{"formula": "MgCuZn2Se4", "sg": "#121", "xc": "BEEF-vdW", "density of states within about 0.4 eV of the Fermi level [states/eV per atom]": 0.612}
{"formula": "Pd6BiTe", "sg": "#123", "xc": "r2SCAN", "interband ε2 (3 eV)": 12, "interband ε2 (5 eV)": 6.7}
{"formula": "NbW5Mo6", "sg": "#71", "xc": "r2SCAN", "interband ε2 (3 eV)": 24, "interband ε2 (5 eV)": 24}
{"formula": "Ti2CuGe", "sg": "#123", "xc": "PBEsol", "density of states within about 0.2 eV of the Fermi level [states/eV per atom]": 0.997, "mean Fermi velocity [10⁵ m/s]": 2.641, "shear modulus (Hill average) [GPa]": 51.51, "Young's modulus (Hill average) [GPa]": 138.1, "elastic constant C11 [GPa]": 184.4, "elastic constant C12 [GPa]": 103.2}